Simulation summary

When the (001) surface plane of CrB-type HfNi (HfNi-terminated, with HfNi beneath) is calculated with DFT-r2SCAN, the outward relaxation of surface Hf atoms relative to the slab center is -0.13 Å and the outward relaxation of surface Ni atoms relative to the slab center is -0.07 Å. We ran r²SCAN+U+rVV10 on the (11-20) surface plane of hexagonal CsNiI3 (No. 194) (terminated by a half layer of CsNiI, with I beneath) and found that its outward relaxation of surface I atoms relative to the slab center is 0.58 Å, its outward relaxation of surface Ni atoms relative to the slab center is -0.59 Å and its outward relaxation of surface Cs atoms relative to the slab center is -0.32 Å. When the (100) surface plane of monoclinic BaPt2Ga2 (No. 14) (Ga-terminated, with Pt and Ba beneath) is calculated with DFT-r2SCAN, the outward relaxation of surface Ga atoms relative to the slab center is 0.11 Å. When the (100) surface plane of tetragonal Ti3B2 (No. 127) (Ti-terminated, with B beneath) is calculated with DFT-r2SCAN, the outward relaxation of surface Ti atoms relative to the slab center is -0.13 Å.